* K₂NaInBi₂ [Ibam]: r2SCAN+rVV10 net magnetic moment 0.00 μB per formula unit
* Ba₂RuSnO₆ [P4/mmm]: DFT-r2SCAN (remark: doubtful; another spin order may be lower) total spin moment per formula unit 2.05 μB
* double perovskite strontium copper tellurate: DFT-r2SCAN (remark: the magnetic order is undecided) net magnetic moment 1.0 μB per formula unit
* TiSe₂ (titanium diselenide) [R-3c]: r2SCAN+rVV10 total magnetic moment 0.00 μB per formula unit
* Zr8Ge8Sb2AsTe5 [Cmm2]: DFT-r2SCAN magnetic moment 0.00 μB/formula unit
* Y₅Ge₄ [Cmce]: DFT-r2SCAN net moment 0.00 μB per formula unit
* HfNbCN [P4/mmm]: DFT-r2SCAN magnetic moment per formula unit 0.00 μB
* Lu₂O₂IBr [P4/nmm]: rev-vdW-DF2 magnetic moment per formula unit 0.00 μB
* Ti₄ZnN₂ [Cmcm]: DFT-r2SCAN net moment per formula unit 0.00 μB
* NaFeB2O5 [P-1]: DFT-r2SCAN total magnetic moment per formula unit 0.00 μB
* BeCN2H(NH2) [Cc]: DFT-PBE total magnetic moment 0.00 μB/formula unit
* TmFe₂In [Fm-3m]: DFT-PBE (remark: another spin order may be lower) net magnetic moment 5.63 μB per formula unit
* LaAuAl₃ [I4mm]: DFT-r2SCAN magnetic moment 0.00 μB per formula unit
* FePd₂Ni [P2/m]: DFT-HSE06 (remark: another spin order may be lower) total spin moment 4.83 μB/formula unit
* Al2SnO5 [Pnnm]: DFT-r2SCAN magnetic moment 0.00 μB per formula unit
* FeU₂S₅ [C2/c]: DFT-r2SCAN magnetic moment 0.00 μB/formula unit